First-principles data

Calculations on RhCrTe4 (P2/m, #10) with r2SCAN+rVV10 yield a monolayer total magnetic moment of 2.78 μB per formula unit, a layer thickness between outermost atomic planes of 3.35 angstrom, an interlayer spacing in the crystal of 5.74 angstrom and a shortest interlayer contact of 3.58 angstrom.